1. MgGeO₃(110) covered by MgTiO₃(0001): r2SCAN+rVV10 work of separation 1.16 J m-2, closest atomic contact across the interface 1.94 angstrom, interfacial dipole -1.06 eV